Computed values

rhombohedral YAlN2 [R-3m] by TPSS → cell volume V (hexagonal axes, 12 atoms) 138.2 Å³, volume per atom 11.52 Å³
Zr2GeC MAX phase [P63/mmc] by BEEF-vdW → unit-cell volume 133.4 Å³, number of atoms in the cell 8
AuMnS2 [R-3m] by r2SCAN (remark: doubtful: it relaxed to a cell whose proportions differ from the given one's by over 8%) → unit cell volume (hexagonal axes, Z = 3) 240.9 Å³
TiAl3-type TaGa3 by PET-OMat-S (machine-learned potential) → unit cell volume (Z = 2) 128.2 Å³
rhombohedral Mg3Rh4Zn [R-3m] by r2SCAN → unit cell volume (hexagonal axes) 343.9 Å³, number of formula units Z 3
trigonal TaWS2Se2 [P3m1] by PBE+D3(BJ) → volume of the unit cell 231.8 Å³, number of formula units Z 2
rhombohedral Ca2Au10Bi3 [R3m] by r2SCAN+rVV10 → unit-cell volume (hexagonal axes) 1887 Å³, number of atoms in the cell 90
tetragonal ScFeGa4Si [P4/mmm] by r2SCAN → conventional cell volume (7 atoms) 111.0 Å³, volume per atom 15.85 Å³
AsTe [Fm-3m] by PBEsol → volume of the unit cell 203.4 Å³, number of formula units Z 4
cubic UFe4Al [F-43m] by MACE-MPA-0 (machine-learned potential) → unit-cell volume (Z = 4) 337.7 Å³, volume per atom 14.07 Å³
monoclinic LiHf3Si3 [C2/m] by r2SCAN → volume of the conventional unit cell (28 atoms) 456.1 Å³, volume per atom 16.29 Å³
B2 MgAg by r2SCAN → volume of the unit cell 35.90 Å³, number of formula units Z 1
half-Heusler HfNiSn [F-43m] by PBEsol → cell volume V 220.3 Å³, number of formula units Z 4, volume per atom 18.36 Å³
orthorhombic SrIrSiGe2 [Fmm2] by PBEsol → conventional cell volume 385.8 Å³, number of atoms in the cell 20, volume per atom 19.29 Å³
CsRb2Ag3As2 [R-3m] by PET-OMat-S (machine-learned potential) → unit cell volume (hexagonal axes, Z = 3) 781.3 Å³, volume per atom 32.55 Å³
Be3Hg2ZnS6 [P3m1] by r2SCAN → unit-cell volume (12 atoms) 224.5 Å³, volume per atom 18.71 Å³